| compound | space group | theory | result |
|---|---|---|---|
| monoclinic CsFeInF6 | C2 | r²SCAN+U | electron mass (along b) 0.59 m_e; electron mass (along a) 0.60 m_e; electron mass (along c) 0.75 m_e |
| tetragonal PtAg3Au12 | P4/mmm | r2SCAN | absorption of a small sphere in water (400 to 700 nm) 30 μm²/μm³; absorption of a small sphere in water (700 to 1350 nm) 2.2 μm²/μm³ |